Calculated properties

1. CdZn4Te4Se (Imm2): r²SCAN+rVV10 and r²SCAN longitudinal e_max 0.01 C m⁻², effective d33 along the optimum direction 0.2 pC/N, largest shear component of the piezoelectric strain tensor 0.4 pC/N, magnitude of the piezoelectric charge constant under hydrostatic pressure 0.1 pC/N, maximum longitudinal piezoelectric voltage coefficient 1.9 mV m/N, max. thickness-mode k² 0.0 %
2. MgMnO(PO4) (Cc): r²SCAN+U and HSE06 longitudinal e_max 0.97 C m⁻², effective d33 along the optimum direction 5.4 pC/N, largest shear component of the piezoelectric strain tensor 9.3 pC/N, magnitude of the piezoelectric charge constant under hydrostatic pressure 5.1 pC/N, maximum longitudinal piezoelectric voltage coefficient 56.5 mV m/N, max. thickness-mode k² 4.7 %
3. NaO3 (Imm2): r²SCAN and HSE06 longitudinal e_max 0.45 C m⁻², effective d33 along the optimum direction 20.5 pC/N, largest shear component of the piezoelectric strain tensor 30.4 pC/N, magnitude of the piezoelectric charge constant under hydrostatic pressure 4.2 pC/N, maximum longitudinal piezoelectric voltage coefficient 464 mV m/N, max. thickness-mode k² 14.9 %
4. Ba4As2O (I4mm): r²SCAN+rVV10 and r²SCAN longitudinal e_max 0.79 C m⁻², effective d33 along the optimum direction 17.9 pC/N, largest shear component of the piezoelectric strain tensor 32.1 pC/N, magnitude of the piezoelectric charge constant under hydrostatic pressure 2.4 pC/N, maximum longitudinal piezoelectric voltage coefficient 91.4 mV m/N, max. thickness-mode k² 4.9 %
5. Zn3GaRhO6 (R3m): r2SCAN longitudinal e_max 0.29 C m⁻², effective d33 along the optimum direction 1.7 pC/N, largest shear component of the piezoelectric strain tensor 3.2 pC/N, magnitude of the piezoelectric charge constant under hydrostatic pressure 0.2 pC/N, maximum longitudinal piezoelectric voltage coefficient 18.8 mV m/N, max. thickness-mode k² 0.3 %
6. La2Ag2O2SeS (P4mm): r2SCAN longitudinal e_max 0.19 C m⁻², effective d33 along the optimum direction 2.6 pC/N, largest shear component of the piezoelectric strain tensor 6.2 pC/N, magnitude of the piezoelectric charge constant under hydrostatic pressure 0.8 pC/N, maximum longitudinal piezoelectric voltage coefficient 12.5 mV m/N, max. thickness-mode k² 0.1 %
7. YAs3O9 (Cc): r2SCAN longitudinal e_max 0.24 C m⁻², effective d33 along the optimum direction 6.1 pC/N, largest shear component of the piezoelectric strain tensor 10.2 pC/N, magnitude of the piezoelectric charge constant under hydrostatic pressure 4.4 pC/N, maximum longitudinal piezoelectric voltage coefficient 107 mV m/N, max. thickness-mode k² 1.6 %
8. C14H20Cl2N2Na2O7S2 (C2): r²SCAN+rVV10 and r²SCAN longitudinal e_max 0.07 C m⁻², effective d33 along the optimum direction 4.1 pC/N, largest shear component of the piezoelectric strain tensor 7.5 pC/N, magnitude of the piezoelectric charge constant under hydrostatic pressure 0.3 pC/N, maximum longitudinal piezoelectric voltage coefficient 121 mV m/N, max. thickness-mode k² 0.5 %